RbSb2 (C2/m), (100) surface, ending in Rb over Sb, from the bulk band edges
functional: DFT-HSE06
valence band maximum below the vacuum level: 2.81 eV

CaCu₆Sn₂ (#123)
functional: DFT-r2SCAN
partial DOS of Ca 3d states at EF per eV and Ca atom: 0.36
partial DOS of Cu 3d states at EF per eV and Cu atom: 0.11
partial DOS of Sn 5s states at EF per eV and Sn atom: 0.057
partial DOS of Sn 5p states at EF per eV and Sn atom: 0.46

Cs₂NdSe₄Tm (#10)
functional: r²SCAN+rVV10
electron effective mass along the b axis: 0.39 mₑ
conduction-band effective mass 6° off the bc-plane normal: 0.49 mₑ
conduction-band effective mass at 6° from the c axis: 0.61 mₑ

C₁₀H₁₄B₂Cl₄MnN₂O₄ (#2)
functional: r²SCAN+rVV10
average partial charge on nitrogen by Bader partitioning: -1.36 e
average partial charge on hydrogen by Bader partitioning: 0.34 e
average partial charge on manganese by Bader partitioning: 1.44 e
average partial charge on boron by Bader partitioning: 2.31 e
average partial charge on carbon by Bader partitioning: 0.07 e
average partial charge on oxygen by Bader partitioning: -1.45 e

AgCa₃Sn₃(112) (#44)
functional: DFT-r2SCAN
E_surf: 0.60 J m-2

HfO₆Ti₂ (#12)
functional: HSE06 with spin-orbit coupling
calculated energy band gap: 4.69 eV

CaF₈La₂ (#12), at 300 K
functional: DFT-r2SCAN
a-axis lattice thermal conductivity: 1.7 W/(m K)
κph ∥ b: 2.4 W/(m K)
lattice part of the thermal conductivity along c: 2.0 W/(m K)

BiLaNa₂Te₄ (#10)
functional: DFT-r2SCAN
volumetric mass density: 5.518 g/cc
mean NN distance: 3.204 Å
unit cell dimension a: 7.911 Å
length of lattice vector b: 4.570 Å
lattice parameter c: 7.977 Å
lattice parameter β (conventional cell): 109.3 degrees